DFT results

With DFT (r2SCAN), we obtain for amorphous Co74Zr14Fe12 (remark: a learned potential made the glass; some cells are partly ordered) a density of 8.34 g/cm³. Calculations on Hg$_{2}$CdTe$_{2}$Se (Cmc2$_{1}$) with DFT (r2SCAN) yield a bulk modulus of 43 GPa. Calculations on BaCaZn(001) (P4/nmm) with DFT (r2SCAN) yield an adsorption energy of whole N2 in r2SCAN of -0.89 eV. With DFT (r2SCAN), we obtain for CaBe2Ge2-type UCo$_{2}$P$_{2}$ a shear modulus of 95.4 GPa, a Young's modulus of 243 GPa, a Poisson ratio of 0.27, a density of 9.97 g/cm³, a hydrostatic bulk modulus of 179 GPa and a universal anisotropy index of 0.13. With optB86b-vdW, we obtain for Zn6In3GaAl2S15 (P31m) a formation energy of -0.78 eV per atom. Calculations on Rb$_{2}$Te$_{2}$O$_{7}$ (Pbam) with hybrid DFT (HSE06) yield a calculated band gap of 2.62 eV. With DFT (r2SCAN), we obtain for La$_{3}$Pt$_{4}$Ge$_{4}$ (Immm) a density of 10.5 g/cm³. With DFT (r2SCAN), we obtain for LaRuC$_{2}$ (Amm2) an elastic constant (C44) of 16.0 GPa, an elastic constant (C55) of 45.7 GPa and an elastic constant (C66) of 48.9 GPa. With DFT (r2SCAN), we obtain for Sr2Pd3As3 (Immm) a bulk modulus of 84 GPa. With DFT (r2SCAN), we obtain for Li3BiO3 (P-1) an electron effective mass of 1.70 electron masses. With DFT (r2SCAN), we obtain for Sc2PtGa2 (P4/mbm) a permittivity at 633 nm (ε1) of 7.7 and a permittivity at 633 nm (ε2) of 16. With DFT (r2SCAN), we obtain for Cu$_{2}$In$_{2}$Sn (C2/c) a volume of 20.2 Å³ per atom. Calculations on 1L BiOI in contact with 1T-TaSe$_{2}$ with r2SCAN+rVV10 yield a unrelaxed work of separation of 0.234 J/m², a spacing of 3.555 Å and a work function of the contact of 4.842 eV. Calculations on FeNi$_{4}$In$_{5}$ (P4/mmm) with TM yield a density of states within about 0.2 eV of the Fermi level of 0.511 states/eV per atom and a largest spin moment on one atom of 2.217 μB. With DFT (r2SCAN), we obtain for Pd3Te2 (Cmcm) a mean phonon frequency (Pd) of 99 cm-1 and a mean phonon frequency (Te) of 109 cm-1. With DFT (r2SCAN), we obtain for Nb$_{5}$Cr$_{4}$Ru (P4/mmm) a mean Bader basin volume (Nb) of 15.3 Å³, a mean Bader basin volume (Cr) of 13.9 Å³ and a mean Bader basin volume (Ru) of 18.6 Å³. With DFT (PBEsol), we obtain for Mg$_{3}$ZnS$_{4}$ (P$\bar{4}$3m) an onset of strong absorption (10 per μm) of 3.889 eV, a reflectance at 589 nm of 16.50 %, a refractive index at 589 nm of 2.368, an extinction coefficient at 589 nm of 0.000, a refractive index at 193 nm of 2.162 and an extinction coefficient at 193 nm of 1.845. With DFT (r2SCAN), we obtain for LaIr$_{6}$Si$_{4}$ (P$\bar{6}$m2) a bulk modulus of 251 GPa. Calculations on Sc$_{4}$Sb$_{3}$Te (Cmmm) with r2SCAN+rVV10 yield a mean linear thermal expansion at 300 K in the full quasi-harmonic approximation by r2SCAN of 12.1 10⁻⁶/K and a share of the positive part of the expansion at 300 K that modes with a negative Grüneisen parameter cancel, by r2SCAN with dispersion forces of 1 %. With r2SCAN+rVV10, we obtain for amorphous Te$_{52}$Sb$_{48}$ (remark: a learned potential made the glass) a harmonic heat capacity (100 K) of 0.169 J/(g K), a harmonic heat capacity (150 K) of 0.185 J/(g K), a harmonic heat capacity (200 K) of 0.191 J/(g K), a harmonic heat capacity (250 K) of 0.194 J/(g K), a harmonic heat capacity (300 K) of 0.196 J/(g K) and a harmonic heat capacity (400 K) of 0.197 J/(g K). Calculations on a sulfur interstitial in chalcopyrite CuAlS$_{2}$ with hybrid DFT (HSE06) (remark: further charges may be stable) yield a transition level above valence band (0/-2) of 2.20 eV and a transition level below conduction band (0/-2) of 0.95 eV. With DFT (r2SCAN), we obtain for KZn(HSO4)(SO4)·2H2O (P1, #1) a nearest neighbours (H–O) of 0.97 Å, a nearest neighbours (S–O) of 1.45 Å, a nearest neighbours (Zn–O) of 2.05 Å and a nearest neighbours (K–O) of 2.69 Å. With DFT (r2SCAN), we obtain for Bi$_{3}$TiNbO$_{9}$ (P2$_{1}$) a rms displacement along one axis at 298 K (Bi) of 0.100 Å, a rms displacement along one axis at 298 K (Ti) of 0.073 Å, a rms displacement along one axis at 298 K (Nb) of 0.071 Å and a rms displacement along one axis at 298 K (O) of 0.097 Å. Calculations on Ba$_{2}$Sc$_{2}$Bi$_{2}$As (I4/mmm) with r2SCAN+rVV10 yield a unscreened plasma energy of free electrons of 1.92 eV, a least unscreened plasma energy over polarisations of 1.21 eV, a lowest plasmon of 10.27 eV, a sunlight absorbed by an opaque piece of 61 %, a daylight through a 10 nm film of 35 % and a width of hyperbolic range of 0.00 eV.